DFT results

r2SCAN and r2SCAN+rVV10 gives C5H4MgN2O5 (P21) (remark: signs depend on the cell's orientation) a linear electro-optic coefficient r63 of -1.71 pm/V, a linear electro-optic coefficient r52 of -1.55 pm/V, a linear electro-optic coefficient r41 of -1.11 pm/V, a linear electro-optic coefficient r22 of 0.94 pm/V, a linear electro-optic coefficient r43 of 0.67 pm/V and a linear electro-optic coefficient r32 of 0.28 pm/V.
r2SCAN+rVV10 gives CsRbAgCl4 (Cmcm) an absorption cross section per unit volume of a small sphere in water from 400 to 700 nm of 9.1 μm²/μm³ and an absorption cross section per unit volume of a small sphere in water from 700 to 1350 nm of 23 μm²/μm³.
r2SCAN gives FrBi2F7 (Cmmm) a r2SCAN-calculated gap in the absence of spin-orbit effects of 4.16 eV.
MS1 gives AlTa3 intermetallic (Immm, no. 71) an average volume per atom of 17.3 Å^3/atom.
vdW-DF2 predicts that the magnesium cadmium zinc oxide MgCdZn2O4 (Pmm2, no. 25) has a conduction-band effective mass of 0.17 m₀.
r2SCAN+rVV10 predicts that BiCuVO5 (P21/c) (remark: the magnetic order is undecided) has a magnetic moment of 0.12 Bohr magnetons per atom.
r2SCAN+U predicts that Mo2O4(P2O7) (Pnma) has a calculated band gap of 3.21 eV.
HSE06 + spin-orbit coupling gives GaN/Al0.6875Ga0.3125N on GaN(0001) a conduction-band offset (Al0.6875Ga0.3125N minus GaN) of 0.812 eV, a calculated Eg(GaN) of 3.223 eV and a calculated Eg(Al0.6875Ga0.3125N) of 4.447 eV.
r2SCAN gives the platinum silicide PtSi2 (Cmce, no. 64) a transport spin polarization (negative if minority spins dominate) of 0.00 %, an ωp,min over all directions of 3.96 eV, a maximum plasma frequency over all directions of 5.16 eV, an electron mean free path–resistivity product λρ_0 of 20.2 10⁻¹⁶ Ω m², a product of bulk resistivity and mean free path along the most favourable axis of 15.2 10⁻¹⁶ Ω m² and a product of bulk resistivity and mean free path along the least favourable axis of 27.4 10⁻¹⁶ Ω m².
r2SCAN gives RuV4S8 (P63/mmc) a saturation magnetization of 0.003 T and a P(EF) of 1 %.
r2SCAN predicts that the rubidium potassium gold oxide Rb2K6Au2O (P-31m, no. 162) has a λ at the reflectance dip of 420 nm and a dip reflectance of 2 %.
r2SCAN gives Sr2CaLaPt intermetallic (P4/mmm, no. 123) a magnitude of the Ca quadrupole coupling constant of 0.903 MHz, a highest ν_NQR(Ca) of 0.193 MHz and an EFG asymmetry parameter η at the La site of 0.00.
r2SCAN predicts that the rubidium beryllium oxide Rb2BeO2 (C2/m, no. 12) has a conduction-band effective mass of 0.47 m₀.
r2SCAN predicts that FeCo5 intermetallic (P-3m1, no. 164) has a heat of formation of -0.07 eV/atom.
HSE06 gives MgZrSc5Sn intermetallic (Amm2, no. 38) an average volume per atom of 23.4 Å^3/atom.
r2SCAN+rVV10 predicts that C11b Hf2Cu has a density ρ of 12.71 g/cm3, an energy above the convex hull of competing phases of -41 meV atom⁻¹, an atomization energy per atom of 5.99 eV/atom and a DOS at the Fermi level of 0.47 per eV per atom.
r2SCAN+rVV10 gives a β-Ta2N(10-10)/cubic Bi4Si3O12(100) stack (remark: this method failed a lab check: work of separation) a separation work of 2.97 J/m².
HSE06 gives Na2In2AsP (P-1) a shear modulus (VRH average) of 15.93 GPa, a Hill Young's modulus EH of 41.16 GPa, an enthalpy of mixing ΔH_mix from the C2/m end members NaInP and NaInAs of 0.914 meV atom⁻¹, a VRH Poisson's ratio of 0.292, a longitudinal wave velocity of the polycrystalline aggregate of 3.667 km s⁻¹ and a transverse acoustic velocity vT in polycrystalline form of 1.986 km s⁻¹.
r2SCAN+rVV10 with dielectric-dependent hybrid r2SCAN band edges gives tetragonal ZnSnAs2(110)/cubic InP(110) (remark: not checked against measurements) a valence-band offset (ZnSnAs2 minus InP) of 0.55 eV and a conduction-band offset (ZnSnAs2 minus InP) of -0.36 eV.
MS-B86bl gives TaNbAu2 intermetallic (Cmm2, no. 35) (remark: doubtful: it includes the strain energy of another functional's geometry) a heat of formation of -0.15 eV/atom.
r2SCAN+U gives LiMo6Cl13 (P-1) an elastic constant C45 of -5.1 GPa, an elastic constant C46 of -0.1 GPa and an elastic constant C56 of 0.5 GPa.
HSE06 gives the silver niobium sulfide AgNb4S8 (R3m, no. 160) a largest absolute integrated magnetization in any Nb atomic sphere of 0.54 Bohr magnetons.
r2SCAN gives Zr3PdPt2Al3 intermetallic (P-62m, no. 189) a calculated band gap including spin-orbit coupling of 0.00 eV.
r2SCAN predicts that calcium pyroniobate (Cmc21, no. 36) has an elastic constant C44 of 22.5 GPa, an elastic constant C55 of 88.9 GPa and an elastic constant C66 of 68.2 GPa.
r2SCAN with HSE06 band edges gives a dysprosium-for-germanium substitution in ordered Ge₀.₅Si₀.₅S₂ (I4̄) (remark: further charges may be stable) a ZPL (e⁻ capture at q = 0) of 2.67 eV, a structural relaxation energy after a defect of charge 0 captures an electron of 1.39 eV, a photoluminescence peak energy for radiative recombination of a conduction-band electron with the defect in charge state 0 of 1.28 eV and an emission linewidth at 300 K for electron capture by the 0 charge state of 0.66 eV.
MACE-MPA-0 (machine-learned potential) gives Ti3AuIn2 intermetallic (P4/mmm, no. 123) a lowest Γ-point phonon frequency excluding acoustic modes (imaginary reported as negative) of 60.19 cm⁻¹.
r2SCAN gives scheelite-type lutetium orthovanadate a vibrational Helmholtz energy A_vib at 50 K of 72 meV atom⁻¹, a vibrational Helmholtz energy A_vib at 100 K of 70 meV atom⁻¹, a vibrational Helmholtz energy A_vib at 200 K of 62 meV atom⁻¹, a vibrational Helmholtz energy A_vib at 298 K of 46 meV atom⁻¹, a vibrational Helmholtz energy A_vib at 600 K of -39 meV atom⁻¹ and a vibrational Helmholtz energy A_vib at 1000 K of -204 meV atom⁻¹.
r2SCAN gives YSc3Hf (P-1) a number of interstitial electrons per formula unit of 0.13.
SevenNet-l3i5+D3(BJ) (machine-learned potential) predicts that chalcopyrite ZnSnN2 (I-42d) has a lowest Γ-point phonon frequency excluding acoustic modes (imaginary reported as negative) of 134.9 cm⁻¹.
r2SCAN + spin-orbit coupling gives mercury telluride (F-43m, no. 216) (remark: The undoped crystal's own electrons and holes change the coefficient by 10 μV/K or more up to 10¹⁹ per cm³ at 300 K, up to 10¹⁹ at 600 K and up to 10²⁰ at 900 K, and the second set's often at heavier doping and lower temperature too. Those values, of which some even have their sign reversed, hang on the gap, and on giving electrons and holes the same relaxation time. r2SCAN can close a real gap. HSE06 gives these bands no gap) a ratio of electrical conductivity to relaxation time at 300 K without doping of 0.68 ×10¹⁸ per Ω m s, a ratio of electrical conductivity to relaxation time at 600 K without doping of 1.8 ×10¹⁸ per Ω m s and a ratio of electrical conductivity to relaxation time at 900 K without doping of 3.2 ×10¹⁸ per Ω m s.
r2SCAN gives MgRhIn2 intermetallic (Cmcm, no. 63) a perceptual lightness L* of 77, an a* value of 5, a CIELAB b* of 3 and a chroma C* of 6.
r2SCAN+U gives V2OF5 (P1, no. 1) an elastic constant C11 of 80.2 GPa, an elastic constant C12 of 4.8 GPa, an elastic constant C13 of -7.1 GPa, an elastic constant C22 of 124 GPa, an elastic constant C23 of 28.9 GPa and an elastic constant C33 of 57.1 GPa.